First-principles data

intermetallic Mn3CoIr24 in No. 166
functional: r2SCAN meta-GGA
unit cell volume (hexagonal axes): 1178 Å³
number of formula units Z: 3

MgInI2Cl in P4/mmm
functional: r2SCAN meta-GGA
unit cell volume (Z = 1): 165.8 Å³
volume per atom: 33.15 Å³

LuYO3 in P3m1
functional: r2SCAN meta-GGA
unit cell volume (5 atoms): 64.72 Å³
volume per atom: 12.94 Å³

Zr2AgGa in Fm-3m
functional: DFT (PBEsol)
unit cell volume (16 atoms): 302.8 Å³
volume per atom: 18.92 Å³